MACE-MPA-0 (machine-learned potential) gives Ca2LaTaO6 (R-3) a cell volume (hexagonal axes, Z = 3) of 444.3 Å³. OFR2 predicts that β-sodium disulfide (P63/mmc) has a cell volume (8 atoms) of 167.3 Å³. DFT (PBEsol) predicts that IrRu3 (Pm-3m) has a cell volume of 54.11 Å³ and a number of formula units Z of 1. r2SCAN+rVV10 predicts that ZnMn2SiS5 (Pmn21) has a cell volume (72 atoms) of 1395 Å³.